DFT results

Within r2SCAN, ErHP4O12 [P21/c] is found to have a mh* (4° from c) of 30 mₑ and a hole effective mass along [010] of 48 mₑ.